Computed values

CaSrNF in R3m, no. 160 was studied in DFT-r2SCAN, where its Raman shift of the strongest line equals 294 cm-1, its percentage share of the strongest Raman line in the spectrum's area equals 78, its scattering efficiency of the most intense Raman band equals 1000 ×10⁻⁹ per cm per sr, its total Raman scattering efficiency equals 1300 ×10⁻⁹ per cm per sr and its directionally averaged high-frequency permittivity equals 4.27.